First-principles data

With r²SCAN, we obtain for Y2NiIr2 (space group #15) a cell volume (Z = 4) of 383.4 Å³.

With PET-MAD-S 1.6 (machine-learned potential), we obtain for Mg3Hg3Se2Te4 (space group P3m1) a cell volume of 386.1 Å³ and a number of formula units Z of 1.

With r²SCAN, we obtain for BaCa9Ir20 (space group #166) a cell volume (hexagonal axes) of 3236 Å³, a number of formula units Z of 6 and a volume per atom of 17.98 Å³.

With r²SCAN, we obtain for Nd2CuGe2O8 (space group #8) a cell volume (Z = 4) of 669.8 Å³.

Calculations on Sn3P4 (space group #166) with r²SCAN yield a cell volume (hexagonal axes, Z = 3) of 510.7 Å³ and a volume per atom of 24.32 Å³.

Calculations on erlichmanite (osmium(IV) sulfide) with PBE yield a cell volume (12 atoms) of 181.7 Å³.

Calculations on Ti3MoCo2 (space group P4/mmm) with PBEsol yield a cell volume of 81.23 Å³ and a number of formula units Z of 1.

Calculations on Li2MnTe2 (space group #164) with r2SCAN+rVV10 yield a cell volume (Z = 1) of 115.9 Å³.

With r²SCAN, we obtain for thallium monosulfide (space group #62) a cell volume (Z = 8) of 478.4 Å³.

With r²SCAN, we obtain for molybdenum(II) iodide (space group #64) a cell volume (72 atoms) of 2729 Å³.

Calculations on NpI4 (space group #15) with r2SCAN+rVV10 yield a cell volume of 876.0 Å³ and a number of atoms in the cell of 20.

Calculations on RbNaTa2O6 (space group Amm2) with r2SCAN+rVV10 yield a cell volume of 252.9 Å³ and a number of atoms in the cell of 20.

With r²SCAN, we obtain for K2B2TeO6 (space group #166) a cell volume (hexagonal axes) of 440.2 Å³, a number of formula units Z of 3 and a volume per atom of 13.34 Å³.

With LDA, we obtain for MgHgZn2Te4 (space group #82) a cell volume of 483.5 Å³ and a number of formula units Z of 2.

Calculations on CsWF7 (space group R3m) with PBE yield a cell volume (hexagonal axes, 27 atoms) of 530.8 Å³ and a volume per atom of 19.66 Å³.

Calculations on KNa2AsO4 (space group #121) with HSE06 yield a cell volume (16 atoms) of 244.2 Å³ and a volume per atom of 15.26 Å³.

Calculations on lanthanum trialuminide (space group #59) with LDA yield a cell volume of 168.4 Å³, a number of formula units Z of 2 and a volume per atom of 21.05 Å³.

Calculations on Sc5Ga3 (space group #12) with r²SCAN yield a cell volume of 667.5 Å³ and a number of atoms in the cell of 32.

Calculations on SrCd3 (space group #194) with r²SCAN yield a cell volume (8 atoms) of 220.6 Å³.

Calculations on C6H4O4N2·H2O (space group #2) with r2SCAN+rVV10 yield a cell volume (38 atoms) of 342.8 Å³.

With r2SCANh, we obtain for gadolinium copper oxide (space group #139) a cell volume (14 atoms) of 178.1 Å³.

With r²SCAN, we obtain for Pt5HgP (space group #123) a cell volume of 111.4 Å³, a number of formula units Z of 1 and a volume per atom of 15.91 Å³.

With r²SCAN, we obtain for LuHPo (space group #187) a cell volume of 58.92 Å³ and a number of formula units Z of 1.

Calculations on In2S3 (space group R-3c) with rev-vdW-DF2 yield a cell volume (hexagonal axes) of 685.1 Å³ and a number of atoms in the cell of 30.

With PBE+D3(BJ), we obtain for NbCl5 (space group I4/m) a cell volume (Z = 2) of 318.8 Å³ and a volume per atom of 26.57 Å³.

Calculations on beta-tritin tetranitride with SevenNet-l3i5 (machine-learned potential) yield a cell volume of 243.3 Å³ and a number of formula units Z of 2.

With r²SCAN, we obtain for terbium gallium garnet (Tb3Ga5O12) a cell volume of 1876 Å³, a number of formula units Z of 8 and a volume per atom of 11.72 Å³.

With r²SCAN, we obtain for NbZn2Tl (space group #123) a cell volume of 68.59 Å³ and a number of formula units Z of 1.

With PBEsol, we obtain for CaLaCo2Si4 (space group #38) a cell volume of 270.4 Å³ and a number of formula units Z of 2.

With SevenNet-0 (machine-learned potential), we obtain for KLaHf2O6 (space group P4/mmm) a cell volume (10 atoms) of 140.5 Å³ and a volume per atom of 14.05 Å³.

Calculations on La2PtCu (space group Amm2) with MS1 yield a cell volume of 198.2 Å³ and a number of atoms in the cell of 8.

With r²SCAN, we obtain for VCu (space group #221) a cell volume of 25.26 Å³ and a number of atoms in the cell of 2.